Calculated properties

wurtzite gallium mononitride (P63mc, No. 186), sulfur-fluorine pair (S_{N}–F_{i}) by r2SCAN (remark: the host may rearrange around S_N–F_i(+2); F_i can rearrange into a lower defect) -> pairing energy (S_{N}⁺ + F_{i}⁺ → (S_{N}–F_{i})²⁺, isolated defects minus complex) 0.08 eV
4H-carborundum, arsenic-magnesium pair (As_{Si}–Mg_{Si}) by r2SCAN -> pairing energy (As_{Si}⁺ + Mg_{Si}⁰ → (As_{Si}–Mg_{Si})⁺, isolated defects minus complex) 0.16 eV, pairing energy (As_{Si}⁺ + Mg_{Si}⁻ → (As_{Si}–Mg_{Si})⁰, isolated defects minus complex) 0.48 eV, pairing energy (As_{Si}⁺ + Mg_{Si}²⁻ → (As_{Si}–Mg_{Si})⁻, isolated defects minus complex) 0.86 eV
indium gallium zinc oxide (InGaZnO4) (P2/m, No. 10), nitrogen-vacancy pair (N_{O}–V_{Ga}), long-range-ordered alloy by PBE0 (remark: the host may rearrange around N_O–v_Ga(0); the host may rearrange around v_Ga(0); v_Ga can rearrange into a lower defect) -> pairing energy (N_{O}⁰ + V_{Ga}⁰ → (N_{O}–V_{Ga})⁰, isolated defects minus complex) 3.36 eV
monoclinic HfO2 (P21/c), Ba on Hf's site next to Ba on Hf's site by HSE06 (remark: Ba_Hf–Ba_Hf(-2) has rearranged away from the named sites; the host may rearrange around Ba_Hf(0)) -> pairing energy (Ba_{Hf}²⁻ + Ba_{Hf}⁰ → (Ba_{Hf}–Ba_{Hf})²⁻, isolated defects minus complex) 1.34 eV
β-gallium sesquioxide, fluorine-oxygen pair (F_{O}–O_{i}) by HSE06 (remark: the host may rearrange around F_O–O_i(+2)) -> pairing energy (Fermi level at the host's own trapped hole's level, isolated defects minus complex) -0.18 eV
alpha-quartz SiO2 (P3221), As on Si's site next to interstitial F by HSE06 (remark: the host may rearrange around As_Si–F_i(-2); F_i can rearrange into a lower defect) -> pairing energy (Fermi energy at the conduction band edge, isolated defects minus complex) -0.47 eV
wurtzite ZnO (P63mc), Mg on Zn's site next to interstitial H by r2SCAN -> pairing energy (Mg_{Zn}⁰ + H_{i}⁺ → (Mg_{Zn}–H_{i})⁺, isolated defects minus complex) 0.01 eV
bixbyite diindium trioxide, germanium-silicon pair (Ge_{In}–Si_{In}) by HSE06 -> pairing energy (Ge_{In}⁺ + Si_{In}⁺ → (Ge_{In}–Si_{In})²⁺, isolated defects minus complex) -0.01 eV
hafnium zirconate (HfZrO4) (Pc, No. 7), lanthanum-tantalum pair (La_{Hf}–Ta_{Hf}), long-range-ordered alloy by PBE0 (remark: some electrons of La_Hf–Ta_Hf(-4) may be the host's own; some electrons of Ta_Hf(-3) may be the host's own) -> pairing energy (La_{Hf}⁻ + Ta_{Hf}³⁻ → (La_{Hf}–Ta_{Hf})⁴⁻, isolated defects minus complex) -0.17 eV
rutile SnO2 (P42/mnm), F on O's site next to N on O's site by HSE06 -> pairing energy (Fermi energy at mid-gap, isolated defects minus complex) 0.14 eV, pairing energy (Fermi energy at the conduction band edge, isolated defects minus complex) 0.73 eV, pairing energy (neutral defects, isolated defects minus complex) 1.09 eV
Cu2O (Pn-3m), interstitial H next to interstitial H by HSE06 (remark: the host may rearrange around H_i–H_i(-2); the host may rearrange around H_i(-1)) -> pairing energy (Fermi energy at the conduction band edge, isolated defects minus complex) 0.55 eV
cubic gallium monoarsenide, gallium-sulfur pair (Ga_{As}–S_{As}) by HSE06 -> pairing energy (Ga_{As}⁰ + S_{As}⁺ → (Ga_{As}–S_{As})⁺, isolated defects minus complex) 0.16 eV, pairing energy (Ga_{As}⁻ + S_{As}⁺ → (Ga_{As}–S_{As})⁰, isolated defects minus complex) 0.38 eV, pairing energy (Ga_{As}²⁻ + S_{As}⁺ → (Ga_{As}–S_{As})⁻, isolated defects minus complex) 0.61 eV